Computed values

## Ba4TiAs4 in P-43n, cubic
r²SCAN+rVV10 results
shear modulus: 19 GPa
Young's modulus: 50 GPa

## ordered Mg0.75Zn0.25S in P-43m, cubic
r²SCAN results
static permittivity: 6.8

## Au(111) coating on Li2O(111)
r²SCAN+rVV10 with HSE06 band edges results
electron barrier: 5.42 eV

## MgRh2O4(100) (Fd-3m) covered by TiAl3(001) (I4/mmm)
r²SCAN+rVV10 results
remark: this method failed a lab check: work of separation
work of separation: 5.64 J/m²

## Sr2MnS2F2 in P-4m2
r²SCAN results
elastic constant (C11): 122 GPa
elastic constant (C12): 26.8 GPa
elastic constant (C13): 43.6 GPa
elastic constant (C33): 87.7 GPa
elastic constant (C44): 40.0 GPa
elastic constant (C66): 25.2 GPa

## Ni6BP2 in P-62m
r²SCAN results
plasma frequency: 3.80 eV
rms Fermi velocity: 5.04 ×10⁵ m/s
resistivity times mean free path: 17.8 ×10⁻¹⁶ Ω m²
lowest plasma frequency: 3.09 eV
highest plasma frequency: 4.11 eV
resistivity times mean free path along best axis: 15.3 ×10⁻¹⁶ Ω m²

## TiCoCuNi in F-43m
LDA results
density of states within about 0.2 eV of the Fermi level: 0.869 states/eV per atom
mean Fermi velocity: 2.118 10⁵ m/s

## Mg2IrGe2 in P4/mbm, tetragonal
r²SCAN results
interband ε2 (0.5 eV): 12
interband ε2 (0.75 eV): 7.3
interband ε2 (1 eV): 6.4
interband ε2 (1.25 eV): 8.3
interband ε2 (1.5 eV): 11
interband ε2 (2 eV): 14

## δ-Pd2Al3 in P-3m1, trigonal
r²SCAN results
unscreened plasma energy of free electrons: 5.91 eV
least unscreened plasma energy over polarisations: 5.05 eV
lowest plasmon: 16.89 eV
plasmonic quality −ε1/ε2 at 633 nm: 0.06
sunlight absorbed by an opaque piece: 43 %
daylight through a 10 nm film: 32 %

## Ti8O13 in C2/m, monoclinic
r²SCAN results
energy of formation: -3.21 eV per atom

## WNi6Zn in P4/mmm, tetragonal
r²SCAN results
absorption of a small sphere in water (400 to 700 nm): 9.6 μm²/μm³
absorption of a small sphere in water (700 to 1350 nm): 2.3 μm²/μm³

## Sc4RuCu2Zn in R-3m, rhombohedral
r²SCAN results
quadrupole coupling size (Cu): 2.91 MHz
highest NQR line (Cu): 1.45 MHz
field gradient Vzz (Zn): -0.21 ×10²¹ V/m²
field gradient's asymmetry (Zn): 0.00
quadrupole coupling size (Zn): 0.605 MHz
highest NQR line (Zn): 0.182 MHz

## Cs4Mn3SnBr12 in Im-3m, cubic
r²SCAN+U+rVV10 results
energy above hull: 24 meV/atom
density: 4.48 g/cm³
formation energy with spin-orbit coupling: -1.542 eV/atom

## Rb2SrSn2S4 in C2/m, monoclinic
HSE results
energy of formation: -1.14 eV per atom

## CuPdAu7 in P-31c, trigonal
r²SCAN results
remark: doubtful
energy relative to the P312 order: 2.482 meV/atom

## MoRe4C3 in P-6m2, hexagonal
r²SCAN results
energy of formation: -0.10 eV per atom

## AgHF2 in P6_3/mmc, hexagonal
HSE results
remark: doubtful: two programs disagree under PBEsol
transverse speed of sound in a polycrystal: 1.158 km/s
elastic Debye temperature: 160.0 K

## LiAlTe2 in I-42d, tetragonal, vacancy on the Al sublattice (VAl)
r²SCAN+rVV10 with HSE06 band edges results
unpaired electrons (charge -2): 1
unpaired electrons (charge -3): 0.00

## Cs2CrCl5 in P4/mmm, tetragonal
r²SCAN + SOC results
orbital moments (spins along a, Cr): -0.022 μB

## alpha-Li3BO3, substitutional N on the O site (NO), site 4e at 0.14 0.17 0.72
r²SCAN with HSE06 band edges results
transition level above valence band (0/-1): 3.29 eV
transition level below conduction band (0/-1): 3.98 eV

## Sn4HfS4Se6 in P3m1, trigonal, on the lattice of Sn4GeS4Se6
HSE06+D3 results
computed band gap: 1.33 eV

## BaNp2S4 in Cmcm
r²SCAN+rVV10 results
volume: 27.1 Å³ per atom

## TaNb3W2Mo6 in Immm
r²SCAN results
permittivity at 633 nm (ε1): -3.0
permittivity at 633 nm (ε2): 28

## Hf2PdPt9 in P4/mmm, tetragonal
r²SCAN results
electrons per atom (filled shells, Hf 5d): 2.9
band centre from the Fermi level (filled shells, Hf 5d): -3.92 eV
electrons per atom (filled shells, Pd 4d): 9.2
band centre from the Fermi level (filled shells, Pd 4d): -2.44 eV
electrons per atom (filled shells, Pt 5d): 8.9
band centre from the Fermi level (filled shells, Pt 5d): -3.53 eV

## BaLaAgS3 in Cmcm, orthorhombic
r²SCAN+rVV10 and r²SCAN results
electron Frohlich coupling: 2.09
electron polaron binding: 63 meV
electron polaron mass: 1.2 m_e
hole Frohlich coupling: 2.15
hole polaron binding: 65 meV
hole polaron mass: 1.3 m_e

## interface between crystalline ReRu and a-HfO2, with 7 O/nm² at the interface
r²SCAN with HSE06 band edges results
remark: a learned potential made the glass; doubtful
hole barrier: 2.689 eV

## InGaSnF6 in P3m1, trigonal
r²SCAN+rVV10 results
mean electron mass: 0.70 electron masses

## In8Te3Se3S2 in Pm, monoclinic, neutral In on the Te site (InTe) (site 2 of 3), 32-atom cell, from the pure elements
LDA results
remark: doubtful: it includes the strain energy of another functional's geometry
defect formation energy: 2.08 eV

## LiTh2Si2 in P4/mbm, tetragonal
r²SCAN results
colour CIELAB (L*): 79
colour CIELAB (a*): 0.00
colour CIELAB (b*): -1
colour CIELAB (C*): 1

## ZnCN2 in R-3m
r²SCAN results
net moment: 0.00 μB per atom

## Ti6VGa in Amm2
r²SCAN results
electrons per atom (filled shells, Ti 3d): 2.9
band centre from the Fermi level (filled shells, Ti 3d): -1.24 eV
electrons per atom (filled shells, V 3d): 3.8
band centre from the Fermi level (filled shells, V 3d): -1.54 eV
electrons per atom (filled shells, Ga 4s): 1.2
band centre from the Fermi level (filled shells, Ga 4s): -6.86 eV

## GeSb2Te4(0001) (R-3m) covered by ZnS(110) (F-43m)
r²SCAN+rVV10 results
work of separation: 0.268 J/m²
shortest distance across: 3.40 Å
interface dipole: 0.289 eV